formula & symmetry & case & method & remark & result \\
\hline
tetragonal dicopper sulfide & - & free carriers (electrons) & HSE06 with spin–orbit coupling & - & Seebeck coefficient at 900 K (doping 1e+18 per cm³) -533 μV/K; Seebeck coefficient at 900 K (doping 1e+19 per cm³) -340 μV/K; Seebeck coefficient at 900 K (doping 1e+20 per cm³) -184 μV/K; Seebeck coefficient at 900 K (doping 1e+21 per cm³) -104 μV/K \\
gold indium tin selenide (AuInSnSe3) & Cmcm & free carriers (electrons) & r2SCAN with spin–orbit coupling & The undoped crystal's own electrons and holes change the coefficient by 10 μV/K or more up to 10¹⁹ per cm³ at 600 K and up to 10¹⁹ at 900 K, and the second set's often at heavier doping and lower temperature too. Those values hang on the gap, and on giving electrons and holes the same relaxation time. r2SCAN usually makes a gap too narrow. HSE06 gives these bands a gap of 0.63 eV & Seebeck coefficient at 900 K (doping 1e+18 per cm³) -20 μV/K; Seebeck coefficient at 900 K (doping 1e+19 per cm³) -147 μV/K; Seebeck coefficient at 900 K (doping 1e+20 per cm³) -242 μV/K; Seebeck coefficient at 900 K (doping 1e+21 per cm³) -99 μV/K \\
Zn(AsF6)2 & P-1 & electrons & r2SCAN with spin–orbit coupling & - & Seebeck coefficient at 900 K (doping 1e+18 per cm³) -605 μV/K; Seebeck coefficient at 900 K (doping 1e+19 per cm³) -408 μV/K; Seebeck coefficient at 900 K (doping 1e+20 per cm³) -217 μV/K; Seebeck coefficient at 900 K (doping 1e+21 per cm³) -68 μV/K \\
iron tetraphosphide & C2221 & free carriers (electrons) & r2SCAN with spin–orbit coupling & The undoped crystal's own electrons and holes change the coefficient by 10 μV/K or more up to 10¹⁸ per cm³ at 900 K, and the second set's often at heavier doping and lower temperature too. Those values hang on the gap, and on giving electrons and holes the same relaxation time. r2SCAN usually makes a gap too narrow. HSE06 gives these bands a gap of 1.81 eV & Seebeck coefficient at 900 K (doping 1e+18 per cm³) -624 μV/K; Seebeck coefficient at 900 K (doping 1e+19 per cm³) -566 μV/K; Seebeck coefficient at 900 K (doping 1e+20 per cm³) -372 μV/K; Seebeck coefficient at 900 K (doping 1e+21 per cm³) -190 μV/K \\
cesium telluride (Cs2Te3) & Cmc21 & free carriers (electrons) & r2SCAN with spin–orbit coupling & The undoped crystal's own electrons and holes change the coefficient by 10 μV/K or more up to 10¹⁹ per cm³ at 900 K, and the second set's often at heavier doping and lower temperature too. Those values hang on the gap, and on giving electrons and holes the same relaxation time. r2SCAN usually makes a gap too narrow. HSE06 gives these bands a gap of 1.08 eV & Seebeck coefficient at 900 K (doping 1e+18 per cm³) -374 μV/K; Seebeck coefficient at 900 K (doping 1e+19 per cm³) -379 μV/K; Seebeck coefficient at 900 K (doping 1e+20 per cm³) -210 μV/K; Seebeck coefficient at 900 K (doping 1e+21 per cm³) -70 μV/K \\
bismuth tungsten oxide & Pca21 & holes & r2SCAN with spin–orbit coupling & - & Seebeck coefficient at 900 K (doping 1e+18 per cm³) 819 μV/K; Seebeck coefficient at 900 K (doping 1e+19 per cm³) 621 μV/K; Seebeck coefficient at 900 K (doping 1e+20 per cm³) 423 μV/K; Seebeck coefficient at 900 K (doping 1e+21 per cm³) 228 μV/K \\
hexagonal chromium disilicide & - & holes & HSE06 with spin–orbit coupling & - & Seebeck coefficient at 900 K (doping 1e+18 per cm³) 760 μV/K; Seebeck coefficient at 900 K (doping 1e+19 per cm³) 585 μV/K; Seebeck coefficient at 900 K (doping 1e+20 per cm³) 388 μV/K; Seebeck coefficient at 900 K (doping 1e+21 per cm³) 202 μV/K \\
Mg5Si2O8F2 & P21/c & holes & r2SCAN with spin–orbit coupling & - & Seebeck coefficient at 900 K (doping 1e+18 per cm³) 798 μV/K; Seebeck coefficient at 900 K (doping 1e+19 per cm³) 600 μV/K; Seebeck coefficient at 900 K (doping 1e+20 per cm³) 401 μV/K; Seebeck coefficient at 900 K (doping 1e+21 per cm³) 204 μV/K \\
magnesium niobium oxide (Mg2Nb2O7) & C2/m & holes & HSE06 with spin–orbit coupling & - & Seebeck coefficient at 900 K (doping 1e+18 per cm³) 757 μV/K; Seebeck coefficient at 900 K (doping 1e+19 per cm³) 559 μV/K; Seebeck coefficient at 900 K (doping 1e+20 per cm³) 362 μV/K; Seebeck coefficient at 900 K (doping 1e+21 per cm³) 179 μV/K \\
SrMg2O3 & Immm & holes & r2SCAN with spin–orbit coupling & - & Seebeck coefficient at 900 K (doping 1e+18 per cm³) 748 μV/K; Seebeck coefficient at 900 K (doping 1e+19 per cm³) 551 μV/K; Seebeck coefficient at 900 K (doping 1e+20 per cm³) 358 μV/K; Seebeck coefficient at 900 K (doping 1e+21 per cm³) 205 μV/K \\
AgCuHgSiS4 & I-4 & free carriers (electrons) & r2SCAN with spin–orbit coupling & The undoped crystal's own electrons and holes change the coefficient by 10 μV/K or more up to 10¹⁸ per cm³ at 900 K, and the second set's often at heavier doping and lower temperature too. Those values hang on the gap, and on giving electrons and holes the same relaxation time. r2SCAN usually makes a gap too narrow. HSE06 gives these bands a gap of 1.45 eV & Seebeck coefficient at 900 K (doping 1e+18 per cm³) -282 μV/K; Seebeck coefficient at 900 K (doping 1e+19 per cm³) -258 μV/K; Seebeck coefficient at 900 K (doping 1e+20 per cm³) -144 μV/K \\
Ti2GeO6 & P42/mnm & electrons & r2SCAN with spin–orbit coupling & - & Seebeck coefficient at 900 K (doping 1e+18 per cm³) -714 μV/K; Seebeck coefficient at 900 K (doping 1e+19 per cm³) -515 μV/K; Seebeck coefficient at 900 K (doping 1e+20 per cm³) -319 μV/K; Seebeck coefficient at 900 K (doping 1e+21 per cm³) -138 μV/K \\
Ca3SeO6 & R-3 & free carriers (electrons) & HSE06 with spin–orbit coupling & - & Seebeck coefficient at 900 K (doping 1e+18 per cm³) -604 μV/K; Seebeck coefficient at 900 K (doping 1e+19 per cm³) -407 μV/K; Seebeck coefficient at 900 K (doping 1e+20 per cm³) -218 μV/K; Seebeck coefficient at 900 K (doping 1e+21 per cm³) -75 μV/K \\
calcium copper oxide (CaCu2O4) & I41/a & free carriers (electrons) & r2SCAN with spin–orbit coupling & The undoped crystal's own electrons and holes change the coefficient by 10 μV/K or more up to 10¹⁹ per cm³ at 900 K, and the second set's often at heavier doping and lower temperature too. Those values hang on the gap, and on giving electrons and holes the same relaxation time. r2SCAN usually makes a gap too narrow & Seebeck coefficient at 900 K (doping 1e+18 per cm³) -378 μV/K; Seebeck coefficient at 900 K (doping 1e+19 per cm³) -497 μV/K; Seebeck coefficient at 900 K (doping 1e+20 per cm³) -356 μV/K; Seebeck coefficient at 900 K (doping 1e+21 per cm³) -164 μV/K \\
tin vanadium oxide (SnV4O12) & C2 & holes & r2SCAN with spin–orbit coupling & The holes are so heavy that they may hop rather than move in bands, which the calculation assumes & Seebeck coefficient at 900 K (doping 1e+18 per cm³) 832 μV/K; Seebeck coefficient at 900 K (doping 1e+19 per cm³) 634 μV/K; Seebeck coefficient at 900 K (doping 1e+20 per cm³) 436 μV/K; Seebeck coefficient at 900 K (doping 1e+21 per cm³) 238 μV/K \\
indium aluminum antimonide (In3AlSb4) & P-43m & holes & HSE06 with spin–orbit coupling & - & Seebeck coefficient at 900 K (doping 1e+18 per cm³) 338 μV/K; Seebeck coefficient at 900 K (doping 1e+19 per cm³) 374 μV/K; Seebeck coefficient at 900 K (doping 1e+20 per cm³) 194 μV/K; Seebeck coefficient at 900 K (doping 1e+21 per cm³) 79 μV/K \\
In2Te2S & C2/m & free carriers (electrons) & HSE06 with spin–orbit coupling & - & Seebeck coefficient at 900 K (doping 1e+18 per cm³) -632 μV/K; Seebeck coefficient at 900 K (doping 1e+19 per cm³) -435 μV/K; Seebeck coefficient at 900 K (doping 1e+20 per cm³) -248 μV/K; Seebeck coefficient at 900 K (doping 1e+21 per cm³) -100 μV/K \\
HoTe3 & Cmcm & holes & r2SCAN with spin–orbit coupling & The undoped crystal's own electrons and holes change the coefficient by 10 μV/K or more up to 10²¹ per cm³ at 300 K, up to 10²¹ at 600 K and up to 10²¹ at 900 K, and the second set's often at heavier doping and lower temperature too. Those values, of which some even have their sign reversed, hang on the overlap, and on giving electrons and holes the same relaxation time. r2SCAN can close a real gap & Seebeck coefficient at 900 K (doping 1e+18 per cm³) -9 μV/K; Seebeck coefficient at 900 K (doping 1e+19 per cm³) -9 μV/K; Seebeck coefficient at 900 K (doping 1e+20 per cm³) -9 μV/K; Seebeck coefficient at 900 K (doping 1e+21 per cm³) -11 μV/K \\
KPO3NH3 & P21/c & electrons & HSE06 with spin–orbit coupling & - & Seebeck coefficient at 900 K (doping 1e+18 per cm³) -562 μV/K; Seebeck coefficient at 900 K (doping 1e+19 per cm³) -365 μV/K; Seebeck coefficient at 900 K (doping 1e+20 per cm³) -179 μV/K \\
BiAuSeS & R3m & free carriers (electrons) & r2SCAN with spin–orbit coupling & The undoped crystal's own electrons and holes change the coefficient by 10 μV/K or more up to 10¹⁹ per cm³ at 600 K and up to 10¹⁹ at 900 K, and the second set's often at heavier doping and lower temperature too. Those values hang on the gap, and on giving electrons and holes the same relaxation time. r2SCAN usually makes a gap too narrow. HSE06 gives these bands a gap of 0.71 eV & Seebeck coefficient at 900 K (doping 1e+18 per cm³) -46 μV/K; Seebeck coefficient at 900 K (doping 1e+19 per cm³) -119 μV/K; Seebeck coefficient at 900 K (doping 1e+20 per cm³) -141 μV/K \\
AsTeS2 & P1 & free carriers (electrons) & r2SCAN with spin–orbit coupling & The undoped crystal's own electrons and holes change the coefficient by 10 μV/K or more up to 10¹⁸ per cm³ at 900 K, and the second set's often at heavier doping and lower temperature too. Those values hang on the gap, and on giving electrons and holes the same relaxation time. r2SCAN usually makes a gap too narrow. HSE06 gives these bands a gap of 1.45 eV & Seebeck coefficient at 900 K (doping 1e+18 per cm³) -568 μV/K; Seebeck coefficient at 900 K (doping 1e+19 per cm³) -430 μV/K; Seebeck coefficient at 900 K (doping 1e+20 per cm³) -237 μV/K; Seebeck coefficient at 900 K (doping 1e+21 per cm³) -78 μV/K \\
YAlO3 & R-3c & electrons & r2SCAN with spin–orbit coupling & - & Seebeck coefficient at 900 K (doping 1e+18 per cm³) -751 μV/K; Seebeck coefficient at 900 K (doping 1e+19 per cm³) -553 μV/K; Seebeck coefficient at 900 K (doping 1e+20 per cm³) -356 μV/K; Seebeck coefficient at 900 K (doping 1e+21 per cm³) -169 μV/K \\
BaGeB2Se6 & P1 & free carriers (electrons) & r2SCAN with spin–orbit coupling & - & Seebeck coefficient at 900 K (doping 1e+18 per cm³) -753 μV/K; Seebeck coefficient at 900 K (doping 1e+19 per cm³) -555 μV/K; Seebeck coefficient at 900 K (doping 1e+20 per cm³) -356 μV/K; Seebeck coefficient at 900 K (doping 1e+21 per cm³) -154 μV/K \\
oxide argyrodite Li6O(PO4)Br & - & free carriers (electrons) & r2SCAN with spin–orbit coupling & - & Seebeck coefficient at 900 K (doping 1e+18 per cm³) -560 μV/K; Seebeck coefficient at 900 K (doping 1e+19 per cm³) -363 μV/K; Seebeck coefficient at 900 K (doping 1e+20 per cm³) -177 μV/K \\
Li4Ca(BO3)2 & Pnnm & holes & r2SCAN with spin–orbit coupling & The holes are so heavy that they may hop rather than move in bands, which the calculation assumes & Seebeck coefficient at 900 K (doping 1e+18 per cm³) 918 μV/K; Seebeck coefficient at 900 K (doping 1e+19 per cm³) 720 μV/K; Seebeck coefficient at 900 K (doping 1e+20 per cm³) 522 μV/K; Seebeck coefficient at 900 K (doping 1e+21 per cm³) 323 μV/K \\
Ca3BiP & Pnma & holes & HSE06 with spin–orbit coupling & - & Seebeck coefficient at 900 K (doping 1e+18 per cm³) 600 μV/K; Seebeck coefficient at 900 K (doping 1e+19 per cm³) 408 μV/K; Seebeck coefficient at 900 K (doping 1e+20 per cm³) 226 μV/K; Seebeck coefficient at 900 K (doping 1e+21 per cm³) 76 μV/K \\
zinc tin trioxide & R-3c & free carriers (electrons) & HSE06 with spin–orbit coupling & - & Seebeck coefficient at 900 K (doping 1e+18 per cm³) -449 μV/K; Seebeck coefficient at 900 K (doping 1e+19 per cm³) -255 μV/K; Seebeck coefficient at 900 K (doping 1e+20 per cm³) -96 μV/K \\
lanthanum titanium tantalum oxide (LaTiTaO6) & C2 & free carriers (electrons) & HSE06 with spin–orbit coupling & The electrons are so heavy that they may hop rather than move in bands, which the calculation assumes & Seebeck coefficient at 900 K (doping 1e+18 per cm³) -836 μV/K; Seebeck coefficient at 900 K (doping 1e+19 per cm³) -638 μV/K; Seebeck coefficient at 900 K (doping 1e+20 per cm³) -439 μV/K; Seebeck coefficient at 900 K (doping 1e+21 per cm³) -242 μV/K \\
molybdenum dioxydibromide & Cc & free carriers (electrons) & r2SCAN with spin–orbit coupling & - & Seebeck coefficient at 900 K (doping 1e+18 per cm³) -729 μV/K; Seebeck coefficient at 900 K (doping 1e+19 per cm³) -540 μV/K; Seebeck coefficient at 900 K (doping 1e+20 per cm³) -345 μV/K; Seebeck coefficient at 900 K (doping 1e+21 per cm³) -180 μV/K \\
CaZn3(CO3)4 & R32 & holes & HSE06 with spin–orbit coupling & - & Seebeck coefficient at 900 K (doping 1e+18 per cm³) 804 μV/K; Seebeck coefficient at 900 K (doping 1e+19 per cm³) 606 μV/K; Seebeck coefficient at 900 K (doping 1e+20 per cm³) 408 μV/K; Seebeck coefficient at 900 K (doping 1e+21 per cm³) 212 μV/K \\
AlCl3 & C2/m & electrons & r2SCAN with spin–orbit coupling & - & Seebeck coefficient at 900 K (doping 1e+18 per cm³) -726 μV/K; Seebeck coefficient at 900 K (doping 1e+19 per cm³) -528 μV/K; Seebeck coefficient at 900 K (doping 1e+20 per cm³) -332 μV/K; Seebeck coefficient at 900 K (doping 1e+21 per cm³) -148 μV/K \\
Rb2SnI6 & Fm-3m & electrons & r2SCAN with spin–orbit coupling & The undoped crystal's own electrons and holes change the coefficient by 10 μV/K or more up to 10¹⁸ per cm³ at 300 K, up to 10¹⁹ at 600 K and up to 10¹⁹ at 900 K, and the second set's often at heavier doping and lower temperature too. Those values hang on the gap, and on giving electrons and holes the same relaxation time. r2SCAN usually makes a gap too narrow. HSE06 gives these bands a gap of 0.56 eV & Seebeck coefficient at 900 K (doping 1e+18 per cm³) -75 μV/K; Seebeck coefficient at 900 K (doping 1e+19 per cm³) -93 μV/K; Seebeck coefficient at 900 K (doping 1e+20 per cm³) -110 μV/K \\